compound & space group & theory & remark & result \\
\hline
Ru$_{2}$Pt & R32 & HSE06 hybrid DFT & - & unit cell volume (hexagonal axes, 18 atoms) 248.6 Å³ \\
CsTlTe2 & I4/mcm & r2SCAN+rVV10 & - & unit cell volume 630.7 Å³; number of atoms in the cell 16 \\
Sc$_{2}$NbC$_{2}$ & C2/c & r2SCAN meta-GGA & - & unit cell volume 293.6 Å³; number of formula units Z 4 \\
LaAg$_{2}$Sn$_{2}$ & I4/mmm & r2SCAN meta-GGA & - & unit cell volume 247.1 Å³; number of atoms in the cell 10; volume per atom 24.71 Å³ \\
NaLiSn2N2 & Pm & r2SCAN+rVV10 & - & unit cell volume 98.22 Å³; number of atoms in the cell 6; volume per atom 16.37 Å³ \\
Zr$_{3}$Al & Pm$\bar{3}$m & r2SCAN+rVV10 & - & unit cell volume 83.12 Å³; number of atoms in the cell 4; volume per atom 20.78 Å³ \\
BaCa2O3 & P-3m1 & r2SCAN meta-GGA & - & unit cell volume 96.24 Å³; number of atoms in the cell 6 \\
Sn$_{2}$OF$_{2}$ & C2/m & DFT-LDA & doubtful: the cell may not be fully relaxed & unit cell volume (20 atoms) 339.2 Å³; volume per atom 16.96 Å³ \\